formula & symmetry & method & remark & result \\
\hline
monoclinic Ni₃Ca₂O₈ & C2/m, No. 12 & r²SCAN+U & - & magnetic moment per formula unit 0.00 μB \\
hexagonal PdTiAs & P6̄2m, No. 189 & HSE06 & other calculations of this phase find no net moment & net magnetic moment 0.98 μB/formula unit \\
tetragonal ScLiO₂ & I4₁/amd, No. 141 & r²SCANh & - & magnetic moment per formula unit 0.00 μB \\
rhombohedral FeLiO₃ & R3̄, No. 148 & HSE06 & - & magnetic moment per formula unit 0.00 μB \\
Ca2BiBr & C2/c & r²SCAN & - & net moment per formula unit 0.00 μB \\
monoclinic PdFeF₆ & C2/c, No. 15 & r²SCAN+U & - & net moment 0.00 μB/formula unit \\
YbVO4 & I41/amd & SCAN & - & magnetic moment 1.00 μB per formula unit \\
tetragonal Al₂Co₄WTa & P4/mmm, No. 123 & LDA & another spin order may be lower & magnetic moment 3.02 μB/formula unit \\
trigonal Ce₂O₂Se & P3̄m1, No. 164 & AM05+U & other calculations of this phase find no net moment & total magnetic moment 2.00 μB per formula unit \\
orthorhombic W₂NbB₄ & Immm, No. 71 & r²SCAN & - & net magnetic moment 0.00 μB per formula unit \\
triclinic Ni₄Pt₃PdMn₆ & P1, No. 1 & HSE06 & not the ground state & total magnetic moment per formula unit 29.82 μB \\
EuOCl & R-3m & HISS & - & magnetic moment 6.0 μB per formula unit \\
monoclinic ScCa₂SbO₆ & P2₁/c, No. 14 & HSE06 & - & net magnetic moment 0.00 μB per formula unit \\
K3ScBr6 & C2/c & r²SCAN+rVV10 & - & magnetic moment per formula unit 0.00 μB \\
monoclinic SnHgAg₂Te₂Se₂ & C2, No. 5 & r²SCAN+rVV10 & - & total spin moment 0.00 μB per formula unit \\
orthorhombic CuMn₃ & Cmcm, No. 63 & r²SCAN & - & net magnetic moment 3.63 μB per formula unit \\
ThSbSe & P4/nmm & r²SCAN & - & net magnetic moment 0.00 μB per formula unit \\
tetragonal Mn₅WTi₄ & P4/mmm, No. 123 & optPBE-vdW & other calculations of this phase find no net moment & total magnetic moment per formula unit 1.31 μB \\
monoclinic Sc₂MgSiO₆ & P2₁/c, No. 14 & r²SCAN & - & net magnetic moment 0.00 μB per formula unit \\
monoclinic GaCo₃Fe₂ & C2/m, No. 12 & HSE06 & another spin order may be lower & total spin moment 11.69 μB/formula unit \\
rhombohedral Co₂Zr₂GeTe & R3m, No. 160 & r²SCAN & - & net magnetic moment 0.00 μB/formula unit \\
Cu4IBr3 & Amm2 & r²SCAN+rVV10 & - & total magnetic moment 0.00 μB/formula unit \\
tetragonal Al₃Ta₄Ti & I4/mcm, No. 140 & r²SCAN & - & net moment per formula unit 0.00 μB \\
hexagonal BeLi₂Si & P6₃mc, No. 186 & r²SCAN & - & net magnetic moment 0.00 μB/formula unit \\